Computed values

## Li$_{2}$Rb$_{2}$SSe in P4mm, No. 99
DFT (r2SCAN) results
unit-cell volume: 149.8 Å³
number of formula units Z: 1

## Ir$_{4}$Tl$_{9}$Y$_{11}$ in Cmmm, No. 65
DFT (r2SCAN) results
conventional cell volume: 1189 Å³
number of atoms in the cell: 48
volume per atom: 24.77 Å³

## Bi$_{2}$In$_{5}$SbSnTe in P1, No. 1
MACE-MPA-0+D3(BJ) (machine-learned potential) results
volume of the unit cell (Z = 1): 363.2 Å³

## SbOF in R-3m
hybrid DFT (HSE06) results
unit-cell volume (hexagonal axes): 289.6 Å³
number of formula units Z: 6

## N$_{3}$Ni$_{3}$Sc$_{2}$Ti$_{4}$ in C2/c, No. 15
DFT (r2SCAN) results
unit-cell volume (Z = 4): 591.4 Å³

## body-centered tetragonal indium metal
AM05 results
unit cell volume: 51.18 Å³
number of atoms in the cell: 2

## zirconium orthogermanate (ZrGeO$_{4}$) in P2$_{1}$, No. 4
rigid-ion Morse (force field) results
remark: doubtful: it relaxed to a cell whose proportions differ from the given one's by over 8%
unit cell volume: 131.7 Å³
number of atoms in the cell: 12

## CoMnSe in F-43m, No. 216
SevenNet-l3i5 (machine-learned potential) results
conventional cell volume: 178.3 Å³
number of atoms in the cell: 12